Computed values

At the r²SCAN+D4 level, ordered Sr1.5Ca0.5Ga (P4/mmm) shows a volume per atom of 35.1 Å3/atom. At the r2SCAN level, Fe6CoIn (P4/mmm) shows a volume per atom of 12.7 Å3/atom. According to r2SCAN, Mg2Hg5STe6 (R3m) has a volume per atom of 33.5 Å3/atom. At the r2SCAN level, Hf3VCo4 (P4/mmm) (-2% biaxial strain in the (001) plane) (remark: doubtful) shows a volume per atom of 14.6 Å3/atom.